DFT results

1. Ge2IrO6 in Pbcn: DFT (r2SCAN) volume of the unit cell 348.5 Å³, number of atoms in the cell 36
2. LuIrSi3 in I4mm: optB86b-vdW+U conventional cell volume 167.6 Å³, number of formula units Z 2, volume per atom 16.76 Å³
3. ScSb2O4Cl in P4/mmm: SevenNet-l3i5 (machine-learned potential) unit cell volume 121.6 Å³, number of formula units Z 1, volume per atom 15.20 Å³
4. Co2VSe3 in P2_1/m: DFT (r2SCAN) volume of the unit cell 245.6 Å³, number of formula units Z 2
5. 4H-Au: DFT (PBE) volume of the unit cell (4 atoms) 72.87 Å³
6. Ca2Pd2Al in Immm: DFT (r2SCAN) unit cell volume (Z = 2) 217.5 Å³
7. Ba2YRuO6 in Fm-3m: DFT (r2SCAN) cell volume 582.0 Å³, number of formula units Z 4, volume per atom 14.55 Å³
8. NaCl-type InTe: DFT (PBEsol) unit cell volume 233.6 Å³, number of atoms in the cell 8, volume per atom 29.20 Å³
9. HgSn3SbAs in P2_1/m: r2SCAN+rVV10 cell volume 316.8 Å³, number of atoms in the cell 12
10. NaMgPt4 in P-6: DFT (PBEsol) cell volume (Z = 1) 92.54 Å³
11. Co2Ni2Ga3Hg in Fmmm: DFT (PBEsol) unit cell volume (32 atoms) 403.0 Å³
12. VAs2O4 in P4_2/mbc: DFT (r2SCAN) conventional cell volume (Z = 4) 398.7 Å³, volume per atom 14.24 Å³
13. ZrSiC2 in P6_3mc: PET-OMAD-S+D3(BJ) (machine-learned potential) cell volume V (8 atoms) 103.5 Å³, volume per atom 12.94 Å³
14. ZnGa2SiAs4 in I-42m: DFT (PBEsol) unit cell volume (16 atoms) 351.4 Å³
15. Ge2Pb3C3Sn2 in R3m: DFT-LDA unit cell volume (hexagonal axes, 30 atoms) 633.1 Å³, volume per atom 21.10 Å³
16. Al2ZnSnO6 in P-6m2: DFT (PBEsol) unit cell volume (10 atoms) 110.8 Å³